Simulation summary

Calculations on tetragonal F4 Gd3 S2 (I4/mmm) with HSE06 yield a theoretical band gap E_g of 0.00 eV. With r2SCAN+rVV10, we obtain for trigonal magnesium tin telluride (MgSnTe₂) (P3m1) a vibrational Helmholtz free energy at 50 K of 21 meV/atom, a vibrational Helmholtz free energy at 100 K of 13 meV/atom, a vibrational Helmholtz free energy at 200 K of -16 meV/atom, a vibrational Helmholtz free energy at 298 K of -57 meV/atom, a vibrational Helmholtz free energy at 600 K of -226 meV/atom and a vibrational Helmholtz free energy at 1000 K of -509 meV/atom. With WC, we obtain for orthorhombic As1 Ga1 In1 Sb1 (I2₁2₁2₁) a formation energy of -0.15 eV per atom. Calculations on ScMg2Rh3 (P-3m1) with r2SCAN yield a size of the Mg NMR quadrupolar coupling C_Q of 0.551 MHz and a frequency of the uppermost Mg NQR line of 0.165 MHz.